## Ga7Se10 [R32], substitutional F impurity at the Se site, site 9d at 0.59 0 0
DD-RSH-CAM results
remark: further charges may be stable
transition level above valence band (+1/-1): 1.77 eV
transition level below conduction band (+1/-1): 1.23 eV

## SrAg2ScF8 [P-1]
r²SCAN shifted to the HSE06 gap results
refractive index at 589 nm (at 3° from c): 1.01
refractive index at 589 nm (at 6° from a): 1.57
refractive index at 589 nm (nearly perpendicular to the ac plane): 1.71